Calculations on K4AgTeS2 (110) (C2, #5) with r2SCAN yield a surface energy γ of 0.27 J/m^2.